Simulation summary

La2VNiO6 in R-3, -1% biaxial strain in the (0001) plane | PBEsol (remark: not the ground state) | density of states within about 0.2 eV of the Fermi level 0.598 states/eV per atom | spin polarisation near the Fermi level 49.08 % | largest spin moment on one atom 1.364 μB | energy relative to the unstrained cell 2.416 meV/atom | mean in-plane stress, positive in tension -2.970 GPa
D019 Co3Pt, 120° magnetically ordered state | WC | density of states within about 0.2 eV of the Fermi level 2.713 states/eV per atom | largest spin moment on one atom 1.044 μB
monoclinic CaMgYWO6 in Cm, no. 8 | r²SCAN+D3(BJ) | density of states within about 0.2 eV of the Fermi level 0.432 states/eV per atom
orthorhombic YNiGe2 (yttrium nickel germanide) in Cmcm, no. 63 | SG4 | density of states within about 0.2 eV of the Fermi level 0.411 states/eV per atom
Ca2Ni3 in P-3m1 | r2SCAN | density of states within about 0.2 eV of the Fermi level 0.806 states/eV per atom | shear modulus (Hill average) 22.60 GPa | Young's modulus (Hill average) 58.03 GPa | elastic constant C11 133.5 GPa | elastic constant C12 46.02 GPa | elastic constant C13 10.19 GPa
orthorhombic intermetallic HfRuGa2 in Cmcm, no. 63, with the lattice vectors of HfCoGa2 | GAM | density of states within about 0.2 eV of the Fermi level 0.720 states/eV per atom
Nb2Cu in P4/nmm, on the lattice of Nb2Au | r2SCAN | density of states within about 0.2 eV of the Fermi level 0.785 states/eV per atom | Drude plasma energy (mean over directions) 4.534 eV | Drude plasma energy (in the basal plane) 4.811 eV | Drude plasma energy (along c) 3.923 eV | resistivity times mean free path, ρλ (mean over directions) 10.95 10⁻¹⁶ Ω m² | resistivity times mean free path, ρλ (in the basal plane) 9.376 10⁻¹⁶ Ω m²
HfSbS4 in C2/m, sheet, 2 layers | rev-vdW-DF2 | density of states within about 0.2 eV of the Fermi level 0.313 states/eV per atom
tetragonal WSi (tungsten silicide) in P4/nmm, no. 129, ε = +2% along [100], all other strain components zero | OFR2 | density of states within about 0.2 eV of the Fermi level 0.263 states/eV per atom | mean Fermi velocity 4.482 10⁵ m/s | energy relative to the unstrained cell 6.259 meV/atom | uniaxial stress, positive in tension 7.246 GPa
rhombohedral Li4CaN2 (lithium calcium nitride) in R-3m, no. 166 | HSE06 | density of states within about 0.2 eV of the Fermi level 0.189 states/eV per atom
YBaCuFeO5 in P4mm, +1% uniaxial strain along [001] | PBEsol (remark: not the ground state) | density of states within about 0.2 eV of the Fermi level 0.229 states/eV per atom | spin polarisation near the Fermi level -14.07 % | largest spin moment on one atom 3.245 μB | energy relative to the unstrained cell 0.345 meV/atom | uniaxial stress, positive in tension 0.929 GPa
rhombohedral InAu2Sb (indium gold antimonide) in R-3m, no. 166, +1.6% [1-100] uniaxial strain | PBEsol | density of states within about 0.2 eV of the Fermi level 0.436 states/eV per atom | mean Fermi velocity 11.04 10⁵ m/s | energy relative to the unstrained cell 0.569 meV/atom | uniaxial stress, positive in tension 0.437 GPa